DFT-r2SCAN predicts that Y3FeB7 [Cmcm, orthorhombic] has a m(Fe) of 0.36 μB. r²SCAN+rVV10 predicts that MnSiTe3 [R-3, rhombohedral] has a m(Mn) of 4.16 μB and a m(Te) of -0.06 μB.